Crystal; Space group; System; Theory; Remark; Result
monoclinic HfO2; P21/c; Zr on Hf's site next to interstitial H; r2SCAN; -; "binding energy Eb for Zr_Hf^{0} + H_i^{1+} -> (Zr_Hf–H_i)^{1+} (energy released on pairing) 0.01 eV; binding energy Eb for Zr_Hf^{0} + H_i^{1-} -> (Zr_Hf–H_i)^{1-} (energy released on pairing) 0.08 eV"
aluminium nitride; -; boron replacing aluminum paired with a missing aluminum atom; HSE06; "B_Al–v_Al(+3) can rearrange into a lower defect; the host may rearrange around B_Al–v_Al(+3); B_Al–v_Al can rearrange into a lower defect; v_Al can rearrange into a lower defect"; binding energy Eb for EF at the VBM (energy released on pairing) 0.53 eV
m-zirconium oxide; -; nitrogen replacing oxygen paired with a hydrogen interstitial defect; PBE0; N_O–H_i(+5) may not be converged; binding energy Eb for N_O^{4+} + H_i^{1+} -> (N_O–H_i)^{5+} (energy released on pairing) -0.50 eV
4H-carborundum; P63mc; antisite silicon on the carbon sublattice paired with the carbon self-interstitial; r2SCAN; Si_C–C_i(+2) has rearranged away from the named sites; binding energy Eb for Si_C^{0} + C_i^{2+} -> (Si_C–C_i)^{2+} (energy released on pairing) 3.15 eV
low quartz (silicon dioxide); -; arsenic replacing silicon paired with carbon replacing silicon; HSE06; the host may rearrange around As_Si–C_Si(-1); binding energy Eb for EF at midgap (energy released on pairing) 0.47 eV
tetragonal stannous oxide; -; gallium replacing tin paired with a hydrogen interstitial defect; r2SCAN; -; binding energy Eb for Ga_Sn^{1-} + H_i^{1+} -> (Ga_Sn–H_i)^{0} (energy released on pairing) 2.07 eV
β-gallia; -; aluminum replacing gallium paired with a lithium interstitial defect; r2SCAN; -; binding energy Eb for Al_Ga^{0} + Li_i^{1+} -> (Al_Ga–Li_i)^{1+} (energy released on pairing) 0.00 eV
alpha-aluminium oxide; -; nitrogen replacing oxygen paired with yttrium replacing aluminum; HSE06; -; "binding energy Eb for EF at midgap (energy released on pairing) -0.23 eV; binding energy Eb for EF at the CBM (energy released on pairing) -0.23 eV; binding energy Eb for neutral pair from neutral constituents (energy released on pairing) 0.11 eV"
sinoite (disilicon dinitride oxide); -; fluorine replacing oxygen paired with phosphorus replacing silicon; r2SCAN; -; "binding energy Eb for F_O^{1+} + P_Si^{1+} -> (F_O–P_Si)^{2+} (energy released on pairing) -1.29 eV; binding energy Eb for F_O^{1-} + P_Si^{1+} -> (F_O–P_Si)^{0} (energy released on pairing) 2.12 eV; binding energy Eb for F_O^{1-} + P_Si^{1-} -> (F_O–P_Si)^{2-} (energy released on pairing) 0.96 eV"